Calculated properties

chromium trifluoride (CrF3) in #12 by r2SCAN+U+rVV10 -> unit-cell volume (16 atoms) 197.4 Å³
K3CeDy3Se8 in R-3m by r2SCAN+rVV10 -> unit-cell volume (hexagonal axes, Z = 3) 1365 Å³, volume per atom 30.34 Å³
Al1 In2 Mg2 Rh1 in #12 by PET-MAD-S 1.6 (machine-learned potential) -> unit-cell volume 233.0 Å³, number of formula units Z 2
Bi1 Cs1 S2 in #160 by PET-OMat-S+D3(BJ) (machine-learned potential) -> unit-cell volume (hexagonal axes, Z = 3) 360.1 Å³, volume per atom 30.01 Å³
Mo1 O12 Re3 in #123 by PBE -> unit-cell volume (16 atoms) 215.6 Å³, volume per atom 13.48 Å³
hexagonal zinc telluride in #186 by PBEsol -> unit-cell volume (Z = 2) 111.8 Å³, volume per atom 27.95 Å³
Cd2 Mg1 S4 Zn1 in #8 by PBEsol -> unit-cell volume 364.6 Å³, number of formula units Z 2
Al1 Au2 Cu1 Te4 in #39 by PET-OMat-S (machine-learned potential) -> unit-cell volume 938.1 Å³, number of atoms in the cell 32
Cd2 Si1 Sn1 Sr1 in #107 by PBEsol -> unit-cell volume 246.4 Å³, number of formula units Z 2
Al2 C2 Nb3 Ti1 in #156 by r²SCAN -> unit-cell volume (8 atoms) 115.0 Å³
2H-carborundum by PBE -> unit-cell volume (4 atoms) 41.89 Å³
B2 Mn2 Y1 in #139 by PBEsol -> unit-cell volume (Z = 2) 115.4 Å³, volume per atom 11.54 Å³